We ran PBE on RbNaClI (P4mm) and found that its volume of the conventional unit cell (4 atoms) is 157.5 Å³ and its volume per atom is 39.38 Å³.
We ran r2SCAN on Ta₂CAs (P6₃/mmc, #194) and found that its volume of the conventional unit cell is 113.6 Å³ and its number of formula units Z is 2.
When WPO5 (C2/c) is calculated with PBEsol, the volume of the conventional unit cell is 363.0 Å³ and the number of atoms in the cell is 28.
We ran r2SCAN on Ni₄Rh₅ (I4/mmm, #139) (remark: doubtful) and found that its volume of the conventional unit cell is 226.8 Å³ and its number of atoms in the cell is 18.
When ZnBaSi₃ (I-4m2, #119) is calculated with r2SCAN, the volume of the conventional unit cell is 205.8 Å³, the number of atoms in the cell is 10 and the volume per atom is 20.58 Å³.
We ran r2SCAN+rVV10 on MgLuRbTe₃ (P2₁/m, #11) and found that its volume of the conventional unit cell (Z = 2) is 429.5 Å³.
We ran SevenNet-l3i5 (machine-learned potential) on Ga₃ScMg₂O₈ (R-3m, #166) and found that its volume of the conventional unit cell (hexagonal axes) is 468.4 Å³ and its number of formula units Z is 3.
When Mo3MnSn2C2 (P3m1) is calculated with PET-OMat-S (machine-learned potential), the volume of the conventional unit cell (8 atoms) is 114.5 Å³.
We ran PBEsol+D3 on Ga₃AlS₄F₄ (P3m1, #156) and found that its volume of the conventional unit cell is 223.9 Å³ and its number of atoms in the cell is 12.
We ran PET-OMat-S (machine-learned potential) on Ni₂CoAg (Imm2, #44) and found that its volume of the conventional unit cell (8 atoms) is 100.6 Å³.
When Ga₂NiCo₄Rh (R-3m, #166) is calculated with PBEsol, the volume of the conventional unit cell (hexagonal axes, Z = 3) is 276.9 Å³ and the volume per atom is 11.54 Å³.
When AgCuCdGeSe3S (P1) is calculated with PET-OMAD-S+D3(BJ) (machine-learned potential), the volume of the conventional unit cell is 179.1 Å³, the number of formula units Z is 1 and the volume per atom is 22.38 Å³.